First-principles data

| Crystal | Symmetry | Case | Method | Spin wave stiffness coefficient from exchange constants fitted to spin configurations [meV Å²] |
|---|---|---|---|---|
| V2O3F | Amm2, #38 | transition: Curie | r²SCAN+U fit to orders | 175 |